EAM (force field) predicts that ZrFe3Co2 (#44) (remark: doubtful: the cell and its end members may not have kept one structure) has a ΔH_mix relative to ZrCo5 (F-43m) and ZrFe5 (F-43m) of -29.90 meV atom⁻¹.
r2SCAN predicts that BaPd3P2 (#12) has a maximum ρλ over the transport axes of 43.5 ×10⁻¹⁶ Ω m².